Calculated properties

crystal & space group & theory & result & experiment \\
\hline
Cl₈NaRbSc₂ & R3̄ & r2SCAN+rVV10 shifted to the HSE06 gap & n(0) 1.68; ion-clamped dielectric constant 2.83; 589 nm refractive index 1.71; birefringence Δn at long wavelengths 0.003; Δn at 589 nm 0.003; Abbe number 36 & - \\
C₁₄H₁₂Br₂N₈O₄Pd & P1̄ & r2SCAN+rVV10 shifted to the HSE06 gap & n(0) 1.87; ion-clamped dielectric constant 3.48; 589 nm refractive index 1.93; birefringence Δn at long wavelengths 0.302; Δn at 589 nm 0.332; threshold energy for direct absorption of 1 per micrometer 2.75 eV & - \\
O₇Ru₂Sb₂ & Fd3̄m & r2SCAN shifted to the HSE06 gap & n(0) 6.48; ion-clamped dielectric constant 42.0; 589 nm refractive index 0.45; threshold energy for direct absorption of 1 per micrometer 0.77 eV; calculated absorption edge offset above Eg 0.15 eV; threshold energy for direct absorption of 10 per micrometer 0.81 eV & - \\
C₁₇H₁₅IO₂S & P1̄ & r2SCAN+rVV10 shifted to the HSE06 gap & n(0) 1.91; ion-clamped dielectric constant 3.65; 589 nm refractive index 2.00; birefringence Δn at long wavelengths 0.541; Δn at 589 nm 0.691; Abbe number 11 & - \\
ErSb2O4Cl & P4/mmm & r2SCAN shifted to the HSE06 gap & n(0) 2.30; ion-clamped dielectric constant 5.29; 589 nm refractive index 2.42; birefringence Δn at long wavelengths 0.098; Δn at 589 nm 0.058; threshold energy for direct absorption of 1 per micrometer 2.50 eV & - \\
O₂Sc₂Se & P6₃/mmc & r2SCAN shifted to the HSE06 gap & n(0) 2.49; ion-clamped dielectric constant 6.21; 589 nm refractive index 2.64; birefringence Δn at long wavelengths 0.089; Δn at 589 nm 0.085; threshold energy for direct absorption of 1 per micrometer 2.96 eV & - \\
FeI₄Na & I4̄ & r2SCAN+U+rVV10 shifted to the HSE06 gap & n(0) 2.01; ion-clamped dielectric constant 4.05; 589 nm refractive index 2.29; birefringence Δn at long wavelengths 0.030; Δn at 589 nm 0.044; threshold energy for direct absorption of 1 per micrometer 2.43 eV & - \\
C₂₄H₁₈Cl₄Mn₂N₁₂ & P1̄ & r2SCAN+rVV10 shifted to the HSE06 gap & n(0) 1.80; ion-clamped dielectric constant 3.24; 589 nm refractive index 1.87; birefringence Δn at long wavelengths 0.223; Δn at 589 nm 0.245; threshold energy for direct absorption of 1 per micrometer 2.49 eV & - \\
NbSSe & P6₃mc & r2SCAN+rVV10 shifted to the HSE06 gap & n(0) 4.70; ion-clamped dielectric constant 22.1; 589 nm refractive index 2.87; birefringence Δn at long wavelengths 1.726; Δn at 589 nm 0.717; threshold energy for direct absorption of 1 per micrometer 0.64 eV & - \\
CoCr₂Fe₃O₂₄P₆ & R3 & r2SCAN+U shifted to the HSE06 gap & n(0) 1.86; ion-clamped dielectric constant 3.45; 589 nm refractive index 1.93; birefringence Δn at long wavelengths 0.008; Δn at 589 nm 0.008; Abbe number 12 & - \\
CuF₆MgSr & P3̄1c & r2SCAN shifted to the HSE06 gap & n(0) 1.41; ion-clamped dielectric constant 1.98; 589 nm refractive index 1.41; birefringence Δn at long wavelengths 0.022; Δn at 589 nm 0.023; Abbe number 99 & - \\
KIn2CrCl6 & P21/c & r2SCAN+U+rVV10 shifted to the HSE06 gap & n(0) 2.01; ion-clamped dielectric constant 4.04; 589 nm refractive index 2.13; birefringence Δn at long wavelengths 0.031; Δn at 589 nm 0.102; threshold energy for direct absorption of 1 per micrometer 2.46 eV & - \\
CdCu₂O₄ & I4₁/a & r2SCAN shifted to the HSE06 gap & n(0) 2.79; ion-clamped dielectric constant 7.77; 589 nm refractive index 3.48; birefringence Δn at long wavelengths 0.594; Δn at 589 nm 0.909; threshold energy for direct absorption of 1 per micrometer 2.08 eV & - \\
AsBiCaMg₂ & P3m1 & r2SCAN shifted to the HSE06 gap with spin–orbit coupling & n(0) 3.12; ion-clamped dielectric constant 9.75; 589 nm refractive index 3.99; birefringence Δn at long wavelengths 0.111; Δn at 589 nm 0.037; threshold energy for direct absorption of 1 per micrometer 1.28 eV & - \\
AgF₄Ni & P2₁/c & r2SCAN+U shifted to the HSE06 gap & n(0) 1.87; ion-clamped dielectric constant 3.50; 589 nm refractive index 2.11; birefringence Δn at long wavelengths 0.193; Δn at 589 nm 0.282; threshold energy for direct absorption of 1 per micrometer 2.37 eV & - \\
zincblende MgS & - & r2SCAN shifted to the HSE06 gap & n(0) 1.97; ion-clamped dielectric constant 3.87; 589 nm refractive index 2.02; Abbe number 25; threshold energy for direct absorption of 1 per micrometer 4.54 eV; calculated absorption edge offset above Eg 0.01 eV & MgS (B1, Fm-3m): refractive index = 2.271 (at 589 nm); MgS (rock-salt, Fm-3m): electronic permittivity = 5.11 \\
K2EuGeSe5 & P21/c & r2SCAN+rVV10 shifted to the HSE06 gap & n(0) 2.43; ion-clamped dielectric constant 5.93; 589 nm refractive index 2.41; birefringence Δn at long wavelengths 0.406; Δn at 589 nm 0.534; threshold energy for direct absorption of 1 per micrometer 1.76 eV & - \\
Bi(BF4)3 & P63/m & r2SCAN shifted to the HSE06 gap & n(0) 1.45; ion-clamped dielectric constant 2.11; 589 nm refractive index 1.46; birefringence Δn at long wavelengths 0.001; Δn at 589 nm 0.001; Abbe number 75 & - \\
CdCl₅K₂Tl & Immm & r2SCAN shifted to the HSE06 gap with spin–orbit coupling & n(0) 1.73; ion-clamped dielectric constant 3.00; 589 nm refractive index 1.77; birefringence Δn at long wavelengths 0.029; Δn at 589 nm 0.034; Abbe number 31 & - \\
RhS₃Sb & Pnma & r2SCAN shifted to the HSE06 gap & n(0) 3.65; ion-clamped dielectric constant 13.3; 589 nm refractive index 5.14; birefringence Δn at long wavelengths 0.201; Δn at 589 nm 0.776; threshold energy for direct absorption of 1 per micrometer 1.87 eV & - \\
AsBeCuO₄ & I4̄ & r2SCAN shifted to the HSE06 gap & n(0) 1.84; ion-clamped dielectric constant 3.39; 589 nm refractive index 1.90; birefringence Δn at long wavelengths 0.077; Δn at 589 nm 0.098; threshold energy for direct absorption of 1 per micrometer 2.85 eV & - \\
AgCuAs2O6 & C2/c & r2SCAN shifted to the HSE06 gap & n(0) 2.10; ion-clamped dielectric constant 4.40; 589 nm refractive index 2.06; birefringence Δn at long wavelengths 0.143; Δn at 589 nm 0.245; threshold energy for direct absorption of 1 per micrometer 1.38 eV & - \\
BiHNa₂Sr & P4/mmm & r2SCAN+rVV10 shifted to the HSE06 gap & n(0) 2.84; ion-clamped dielectric constant 8.08; 589 nm refractive index 3.52; birefringence Δn at long wavelengths 0.190; Δn at 589 nm 0.040; threshold energy for direct absorption of 1 per micrometer 1.76 eV & - \\
Ba(SCN)Cl·H2O & Pnma & r2SCAN+rVV10 shifted to the HSE06 gap & n(0) 1.79; ion-clamped dielectric constant 3.20; 589 nm refractive index 1.82; birefringence Δn at long wavelengths 0.281; Δn at 589 nm 0.312; Abbe number 34 & - \\